* ZrSi2O6 in P-31m: AFQMC on the volume (against r2SCAN) ΔV/V (AFQMC − DFT) -0.4 %